strontium nickel vanadium oxide (Sr₂NiV₁₁O₂₂) [Pm, No. 6]
functional: r2SCAN+U
effective mass of electrons: 7.50 m_e

KAlTi2N4 [R-3m]
functional: r2SCAN+rVV10
V/N: 10.8 Å^3/atom

thallium iron chloride (Tl₃Fe₂Cl₉) [P3̄m1, No. 164]
functional: r2SCAN+U+rVV10
net magnetic moment μ: 0.00 μB/atom

tantalum titanium nitride (TaTi₂N₃) [P6₃mc, No. 186]
functional: SCAN
remark: doubtful: it includes the strain energy of another functional's geometry
formation energy: -1.32 eV atom⁻¹

barium lithium silver antimonide (Ba₄Li₃AgSb₄) [Imm2, No. 44]
functional: PET-OMat-S+D3(BJ) (machine-learned potential)
lowest zone-centre optic mode frequency (negative when imaginary): 51.35 1/cm

K5La4Si4O16F [I-4]
functional: r2SCAN
electron mass parallel to the c-axis: 32 m_e

WSeTe/HfNI heterobilayer
functional: HSE06 with r2SCAN's spin-orbit shift
calculated band gap Eg of HfNI: 1.37 eV
calculated band gap Eg of WSeTe: 1.49 eV

yttrium tungsten nitride (YWN₂) [P1̄, No. 2], (201̄) surface plane
functional: r2SCAN
remark: perhaps lowered by a distortion
surface energy γ: 1.16 J/m²

C₁₇H₁₈N₂O₃ [P1̄, No. 2]
functional: r2SCAN+rVV10
effective mass of electrons: 7.60 m_e

CaPd₄Ga₆ intermetallic [P6̄m2, No. 187]
functional: r2SCAN
mean density of states in a window of roughly ±0.4 eV centred on EF: 0.332 states/eV per atom

In2GaAlO6 [Cm], +1% biaxial strain in the (010) plane, other dimensions held
functional: LDA
calculated minimum direct band gap: 1.785 eV

lanthanum bismuth oxide (La₃BiO₇) [Cmcm, No. 63]
functional: r2SCAN+rVV10
density: 7.03 g/cm³
E_compound − E_competing phases: -65 meV atom⁻¹
E_coh: 6.18 eV atom⁻¹